Crystal	Space group	Theory	Result
CaLu₂O₄	Fd-3m	r2SCAN meta-GGA	unit-cell volume (Z = 8) 837.5 Å³; volume per atom 14.95 Å³
Zn4B6O13	I-43m	HSE06 hybrid DFT	cell volume 416.3 Å³; number of atoms in the cell 46
MgZnO₂	Cm	PET-OMat-S+D3(BJ) (machine-learned potential)	unit cell volume 192.2 Å³; number of formula units Z 4; volume per atom 12.01 Å³
Ti₂Ni₂Sn	Cmmm	r2SCAN meta-GGA	unit-cell volume 153.3 Å³; number of atoms in the cell 10